Calculated properties

We ran r²SCAN on KBaP (F-43m) and found that its conventional cell volume is 445.8 Å³ and its number of formula units Z is 4.